Calculated properties

r2SCAN meta-GGA run on ZnAlON [Pca2₁] finished: spontaneous polarization P_s = 108 μC/cm2, upper-bound estimate of the polarization reversal barrier E_b = 135 meV per atom, potential-well depth of the polar phase (upper limit) = 135 meV per atom, upper limit of the intrinsic coercive field = 38.5 MV/cm, energy of the nonpolar reference structure relative to the polar phase = 135 meV per atom